{"formula": "SrTiGe2O7", "sg": "C2", "case": "at 300 K", "xc": "DFT-r2SCAN", "heat-carrier mean free path (median) [nm]": 13, "κ-weighted median phonon speed [km s⁻¹]": 2.9, "median τph (heat carriers) [ps]": 3.7}